DFT results

| Compound | Space group | Theory | Remark | Result |
|---|---|---|---|---|
| O'3-NaNiO2 | C2/m | PBEsol | other calculations of this phase find no net moment | total magnetic moment 1.00 μB/formula unit |
| BaSrO₂ | P-6m2 | HSEsol | - | total magnetic moment 0.00 μB/formula unit |
| Zn₂NOF₅ | P31m | HSE06+D3 | - | total spin moment per formula unit 0.00 μB |
| Ba₃Fe₂S₆ | I4/mmm | PBEsol | not the ground state | magnetic moment per formula unit 8.24 μB |
| Fe₂Pt₃Mn | C2/m | HSE06 | not the ground state | magnetic moment per formula unit 12.17 μB |
| SrCr2C2 | I4/mmm | WC | - | total magnetic moment per formula unit 0.00 μB |
| uranium sesquinitride | P-3m1 | LDA | - | total spin moment 2.57 μB per formula unit |
| InAlO3 | P63/mmc | PBE | - | total spin moment per formula unit 0.00 μB |
| Eu₃AuO₆ | P-1 | r2SCAN | - | net magnetic moment per formula unit 18.0 μB |
| TiCo₄Ag₃ | I4/mmm | PBEsol | doubtful; another spin order may be lower | magnetic moment per formula unit 4.90 μB |
| double perovskite lanthanum zinc titanate | - | r2SCAN | - | magnetic moment 0.00 μB per formula unit |
| Pt₂Br₃F₅ | P2₁ | rev-vdW-DF2 | - | total magnetic moment 0.00 μB per formula unit |
| Mn₅RhAs₃ | Amm2 | r2SCAN | - | total magnetic moment per formula unit 5.20 μB |
| Fe₂₃RuTeS₄₇ | Pm | r2SCAN | - | total magnetic moment 0.00 μB/formula unit |
| CaPtCu | Imma | r²SCAN+rVV10 | - | total spin moment per formula unit 0.00 μB |
| vanadium dioxide | Pbca | PBEsol | - | total spin moment 1.00 μB/formula unit |
| TaSiO₄ | C2/m | HSE06 | - | total magnetic moment per formula unit 0.00 μB |
| La3Sb | Pm-3n | r²SCAN+rVV10 | - | magnetic moment 0.00 μB/formula unit |
| Ag₃TaS₄ | I-43m | r2SCAN | - | net moment 0.00 μB per formula unit |
| cubic K₂Sn₂O₃ | - | r²SCAN+rVV10 | - | net magnetic moment per formula unit 0.00 μB |
| CrB | Cmcm | r2SCAN | - | magnetic moment 0.00 μB/formula unit |
| PtNiCu2 | Cm | r2SCAN | doubtful; another spin order may be lower | net magnetic moment 0.65 μB/formula unit |
| SrSiN₂ | P2₁/c | r²SCAN+rVV10 | - | magnetic moment 0.00 μB/formula unit |
| Mg₅Zn₂O₇ | R-3m | HSE06 | - | magnetic moment 0.00 μB/formula unit |
| SrSn(PO4)2 | C2/c | r2SCAN | - | magnetic moment per formula unit 0.00 μB |
| Co13Rh3 | P-6m2 | r2SCAN | - | magnetic moment per formula unit 27.29 μB |
| Mn2MoO6 | C2/c | r²SCAN+U | - | net moment per formula unit 8.00 μB |
| ZrRuCo₄ | F-43m | PBEsol | another spin order may be lower | net moment per formula unit 6.32 μB |
| Na₂Be₂Si₃O₉ | Pnma | r2SCAN | - | total spin moment 0.00 μB per formula unit |
| CoNiAg₂Cu₄ | P4/nmm | r2SCAN | another spin order may be lower | net moment 1.96 μB/formula unit |
| AuCoPO4 | Cmcm | r2SCAN | - | magnetic moment per formula unit 0.00 μB |
| RbGa₂Al₅O₂N₆ | I-4m2 | r²SCAN+rVV10 | - | total spin moment 0.00 μB/formula unit |